According to r²SCAN, Li₃Sc(BO₃)₂ (space group P3̄) has a conventional cell volume of 113.5 Å³ and a number of atoms in the cell of 12. At the PET-OMat-S (machine-learned potential) level, MoFeNi (space group P3m1) shows a conventional cell volume of 38.69 Å³ and a number of formula units Z of 1. At the MACE-MPA-0 (machine-learned potential) level, ordered YIn₀.₅Ga₂.₅ (space group I4/mmm) shows a conventional cell volume of 330.3 Å³ and a number of atoms in the cell of 16. According to DFT-LDA, TlGaGe₂Te₂ (space group R3m) has a conventional cell volume (hexagonal axes, Z = 3) of 514.8 Å³. According to r²SCAN, MnCo₄Al₈ (space group I4/mmm) has a conventional cell volume (Z = 2) of 348.4 Å³. At the GGA-PBEsol level, iron monostannide (space group Cmmm) shows a conventional cell volume of 205.3 Å³, a number of formula units Z of 6 and a volume per atom of 17.11 Å³. According to r²SCAN, RhCuZn₂ (space group Fm3̄m) has a conventional cell volume (Z = 4) of 206.6 Å³. At the r²SCAN level, CaMg7Si8As16 (space group P1) shows a conventional cell volume (Z = 1) of 763.2 Å³ and a volume per atom of 23.85 Å³. According to GGA-PBEsol, NiCdZnO₃ (space group Imm2) has a conventional cell volume of 153.7 Å³ and a number of formula units Z of 2. At the r²SCAN level, NaLi₂PdCl₆ (space group P1) shows a conventional cell volume of 211.1 Å³ and a number of formula units Z of 1. At the r²SCAN level, Ca₂Mg₂As₃ (space group C2/m) shows a conventional cell volume of 662.8 Å³ and a number of formula units Z of 4. At the r2SCAN+U level, RaLa₂CoO₅ (space group Immm) shows a conventional cell volume of 286.4 Å³ and a number of formula units Z of 2.